Computed values

Formula	Symmetry	Functional	Drude plasma frequency [eV]	√⟨v_F²⟩ [×10⁵ m/s]	Resistivity–mean free path product (ρλ) [×10⁻¹⁶ Ω m²]	ħω_p,min [eV]	Maximum Drude plasma frequency [eV]	ρλ along the most favorable axis [×10⁻¹⁶ Ω m²]
V$_2$Ru$_5$Ir	Cm, monoclinic	r²SCAN	4.65	3.61	8.93	4.39	4.92	8.75